r²SCAN gives Sr3Al2Si4 (space group C2/m) an E$_f$ of -0.43 eV atom⁻¹.
GGA-PBEsol predicts that the point defect v$_{Y}^{×}$ in BFeY (space group P4/nmm) (24-atom cell) has an avg. 1NN radial relaxation around the defect (+ outward, − inward) of 0.006 Å and a maximum atomic displacement in the host lattice of 0.083 Å.
r2SCAN+rVV10 gives C$_{16}$H$_{16}$N$_2$O$_4$Zn (space group P2/c) a hole effective mass along c of 19 m₀.
r²SCAN gives a (111) slab of IrTi$_2$V (space group Ama2) (terminated by 2 Ti, with 2 Ir beneath and, on the other side, TiV-terminated, with TiV and 2 Ir beneath) a mean surface energy γ of 2.45 J/m2 and a mean direction-averaged surface stress (tensile positive) of 1.2 N/m.
r²SCAN predicts that AgAlGeSe$_4$ (space group I$\bar{4}$) has a n$_o$ of 2.673 and a refractive index n$_c$ (E ∥ c) of 2.654.
r2SCAN+D3(BJ) gives ordered Hf$_{0.25}$Zr$_{0.75}$Cl$_2$ (space group R3m) an E$_f$ of -1.99 eV atom⁻¹.
r2SCAN+U predicts that Ti4O7 (space group P1) has an E$_f$ of -3.24 eV atom⁻¹. When Ti4O7 (P-1) is measured, the formation enthalpy is -3404.5 kJ/mol (single crystal, 298.15 K, 3rd law equilibria).
r²SCAN gives GaLa$_2$Pt$_4$Zn$_3$ (space group P$\bar{4}$m2) a shear modulus μ of 22.8 GPa, an elastic modulus of 64.4 GPa, a Poisson's coefficient ν of 0.41, a ρ of 11.4 g/cm^3, a bulk modulus under hydrostatic loading of 121 GPa and a universal anisotropy of 0.55.
MACE-MPA-0 (machine-learned potential) gives Mg$_2$Rh$_4$SiZn (space group P4/mmm) an incompressibility of 157 GPa.
HSE gives a (010) slab of CoFeO$_5$P (space group Pnma) (terminated by half a layer of Co, with O beneath, from the bulk band edges) a surface ionisation energy of 7.42 eV.
r2SCAN+U gives LaMoO4 (space group P4/nmm) a volume per atom of 14.7 Å^3/atom.
r²SCAN predicts that Ce$_2$CmO$_6$ (space group P$\bar{3}$m1) has a calculated band gap E$_g$ of the nonmetallic spin channel of 2.38 eV.
r²SCAN gives a (001) slab of silver fluorophosphate (space group C2/c) (terminated by half a layer of Ag, with F beneath) a surface energy σ of 0.24 J/m2.
r²SCAN gives As$_4$Bi$_6$O$_{20}$Zn (space group P1) an As 4s orbital occupancy per atom of 0.5, an occupied As 4s band centre relative to the VBM of -8.45 eV, an As 4p orbital occupancy per atom of 1.2, an occupied As 4p band centre relative to the VBM of -4.75 eV, an O 2p orbital occupancy per atom of 5.0 and an occupied O 2p band centre relative to the VBM of -2.50 eV.
r²SCAN gives PW$_3$ (space group I$\bar{4}$2m) an average interband ε₂ between 800 and 2500 nm of 60.
r2SCAN+rVV10 gives PbSe$_2$Sn (space group P4/nmm) a volume per atom of 27.8 Å^3/atom.
r²SCAN gives CdCuNaSe$_2$ (space group P2/c) a hole effective mass along a* of 0.45 m₀, a hole effective mass along the b axis of 1.4 m₀ and a hole effective mass along c of 2.3 m₀.
r²SCAN gives InMg$_2$Sn$_2$ (space group P4/mbm) an electronic density of states at the Fermi level N(E$_F$) of 0.28 per eV per atom.
r2SCAN+SOC gives MgMnNi4 (space group F-43m) an orbital moment per Mn atom (M ∥ a) of 0.006 Bohr magnetons and an orbital moment per Ni atom (M ∥ a) of 0.040 Bohr magnetons.
r²SCAN gives CuGa$_4$Rh$_3$Y$_2$ (space group P$\bar{4}$m2) a calculated bandgap energy of 0.00 eV.
r2SCAN+rVV10 predicts that InCrTe4 (space group C2/m) has an incompressibility of 47 GPa.
r²SCAN predicts that potassium hydrogen phosphoramidate (space group P2$_1$/c) has an energy above the convex hull of 0.0 meV per atom, a cohesive energy (E$_{coh}$) of 4.27 eV atom⁻¹ and a ρ of 2.08 g/cm^3.
HSE06+SOC gives BaCu$_2$SiTe$_4$ (space group I222) an intrinsic Seebeck coefficient along the c axis at room temperature of -256 μV K⁻¹, an intrinsic Seebeck coefficient along the c axis at 600 K of -148 μV K⁻¹ and an intrinsic Seebeck coefficient along the c axis at 900 K of -117 μV K⁻¹.
r²SCAN gives the 189Os Mössbauer spectrum of ScOs2 (space group P63/mmc) a site-averaged isomer shift δ$_{IS}$ referenced to a ¹⁸⁹Ir source of -1.49 mm/s.
r²SCAN predicts that CoNi$_4$Zn$_3$ (space group P4/mmm) has a V$_{zz}$ at the Co nucleus of 3.65 ×10²¹ V/m², a Co quadrupolar asymmetry parameter η$_Q$ of 0.00, a magnitude of e²qQ/h at the Co site of 37.0 MHz and a max. NQR freq. (Co) of 7.93 MHz.
r²SCAN predicts that Nb$_6$PtRh (space group Pm$\bar{3}$) has a DOS at the Fermi level (SOC included) of 0.85 per eV per atom and a cohesive energy with SOC of 6.46 eV atom⁻¹.
HSE gives CdGeKTe$_4$Tl (space group I222) a calculated bandgap energy of 1.46 eV.
AM05 predicts that Bi$_2$ClLaO$_4$ (space group P4/mmm) (+1% biaxial strain in the (001) plane) has a median optical excitation energy of 5.952 eV.
r2SCAN+rVV10 with HSE06 band edges predicts that the rock-salt KH(110)/orthorhombic Ca$_3$GeO(121) heterointerface has a band offset VBM(film) − VBM(substrate) of -3.72 eV and a band offset CBM(film) − CBM(substrate) of 0.17 eV.
r2SCAN+rVV10 predicts that AgAl$_2$In$_2$Li$_3$S$_{10}$Zn$_2$ (space group P1) has a calculated bandgap energy of 2.11 eV.
PET-OMat-S (machine-learned potential) predicts that BaLa2O4 (space group Fd-3m) has a lowest q = 0 optical phonon frequency ν$_{opt}$ (minus sign if imaginary) of 69.14 1/cm, a mean phonon thermal conductivity κ$_{ph}$ at a temperature of 300 K of 4.706 W m-1 K-1 and an orientation-averaged phonon thermal conductivity at room temperature for isotopically pure material of 4.710 W m-1 K-1.
r2SCAN+rVV10 predicts that NaLi2Al3Sb2Te2Br2 (space group P-4m2) has a volume per atom of 29.3 Å^3/atom.